Calculated properties

## (NH4)2CrCl5·H2O in Pnma
r2SCAN+U+rVV10 results
volume per atom: 11.9 Å3/atom

## orthorhombic Ca3VN3(001)/cubic GaP(110) heterointerface
r2SCAN+rVV10 with HSE06 band edges results
valence band step from GaP to Ca3VN3: 0.00481 eV
conduction band step from GaP to Ca3VN3: -0.300 eV

## Ce6OsBr10 in P-1, 189Os Mössbauer spectrum
DFT-r2SCAN results
Os Mössbauer isomer shift with respect to the ¹⁸⁹Ir source: -3.21 mm/s

## Fe2(SO4)3 in R-3, (10-14) surface, ending in O over Fe2O3, from the bulk band edges
DFT-HSE06 results
surface electron affinity: 5.30 eV

## FeCuN in P4/nmm, under an applied pressure of 12 GPa
CHGNet 0.3.0 (machine-learned potential) results
frequency of the lowest Γ-point optical mode (negative values denote imaginary frequencies): -49.11 1/cm

## Fe5Pt6Zn in C2/m
DFT-r2SCAN results
spontaneous magnetization: 1.26 T
spin polarization at the Fermi level: -39 %

## Sr3Pd3Zn in C2/m
DFT-r2SCAN results
formation energy per atom: -0.59 eV/atom

## Y3Ag2Ga4 in C2/m
DFT-r2SCAN results
C11: 149 GPa
C12: 55.1 GPa
C13: 41.3 GPa
C22: 164 GPa
C23: 51.7 GPa
C33: 143 GPa

## P3121 GeO2(10-11) on I-43m Li3NbO4(110)
r2SCAN+rVV10 results
minimum interfacial distance: 1.75 Å

## Au4PdSn3 in Pmm2
DFT-r2SCAN results
frequency of the lowest Γ-point optical mode (negative values denote imaginary frequencies): 27.53 1/cm

## (1 1 0)-oriented AcSi2 surface in I41/amd
DFT-r2SCAN results
specific surface energy: 0.81 J/m2

## CrFeIr2 in P4/mmm
r2SCAN+SOC results
magnetocrystalline anisotropy K: -18.6 MJ/m³
magnetic anisotropy energy (MAE): -3.1 meV per magnetic atom